Computed values

With DFT (r2SCAN), we obtain for ZrNbAl (space group I4/mmm) an imaginary part of the interband dielectric function at 0.5 eV of 48, an imaginary part of the interband dielectric function at 0.75 eV of 37, an imaginary part of the interband dielectric function at 1 eV of 33, an imaginary part of the interband dielectric function at 1.25 eV of 27, an imaginary part of the interband dielectric function at 1.5 eV of 23 and an imaginary part of the interband dielectric function at 2 eV of 17.
Calculations on Zr6PtBi2 (space group P-62m) with DFT (r2SCAN) yield a second-order elastic constant C11 of 194 GPa, a second-order elastic constant C12 of 87.4 GPa, a second-order elastic constant C13 of 81.8 GPa, a second-order elastic constant C33 of 164 GPa and a second-order elastic constant C44 of 72.2 GPa.
With DFT (r2SCAN), we obtain for FeCr2Te4 (space group C2/m) a saturation magnetization of 0.67 T and a spin polarization at EF of -35 %.
Calculations on La6Ge2Bi (space group Immm) with DFT (r2SCAN) yield an atomic volume of 31.9 Å³ per atom.
Calculations on amorphous Ge26Se69Te5 with r²SCAN+rVV10 (remark: a learned potential made the glass; its conductivities tend to be high) yield a Cahill-Pohl minimum thermal conductivity at room temperature of 0.24 W/m·K, a κ_min (Cahill-Pohl, high-T limit) of 0.24 W/m·K, a compressional wave velocity of 2.07 km/s and a vT of 1.13 km/s.
With DFT (r2SCAN), we obtain for RuIr (space group P-6m2) a mean Ru Bader volume of 13.0 Å³ and a mean Ir Bader volume of 14.7 Å³.
Calculations on F substituting for O in K2Ca6Si4O15 (space group P2/c) (4g site at (0.29, 0.49, 0.99), under growth conditions most favorable to the defect) with r²SCAN with HSE06 band edges yield an E_form (EF at midgap) of 0.46 eV.
With HSE03, we obtain for the (100) surface of Ta3Ge2 (space group P4/mbm) (3.4 Å film) (remark: doubtful: it includes the strain energy of another functional's geometry) a specific surface energy of 2.49 J/m².
With DFT (r2SCAN), we obtain for V3Ga4 (space group P4/nmm) a second-order elastic constant C11 of 215 GPa, a second-order elastic constant C12 of 97.7 GPa, a second-order elastic constant C13 of 53.2 GPa, a second-order elastic constant C33 of 202 GPa, a second-order elastic constant C44 of 85.9 GPa and a second-order elastic constant C66 of 126 GPa.
Calculations on LiTlOs2O8 (space group C2/m) with DFT (r2SCAN) yield a Fermi-level DOS projected onto Tl 6s orbitals (per eV per Tl atom) of 0.004, a Fermi-level DOS projected onto Tl 6p orbitals (per eV per Tl atom) of 0.010, a Fermi-level DOS projected onto Os 5d orbitals (per eV per Os atom) of 0.12 and a Fermi-level DOS projected onto O 2p orbitals (per eV per O atom) of 0.042.
Calculations on IrN2 (iridium dinitride) (space group P2_1/c) (-2.4% strain applied along the [010] axis) with DFT (r2SCAN) yield a calculated VBM–CBM gap of 0.42 eV.
With r²SCAN shifted to the HSE06 gap, we obtain for FrSbO(OH)4 (space group P-1) a long-wavelength refractive index of 1.64, an ε∞ of 2.70, a refractive index at 589 nm of 1.66, a birefringence Δn at long wavelengths of 0.019, a birefringence value (Δn) at λ = 589 nm of 0.020 and an Abbe's number of 57.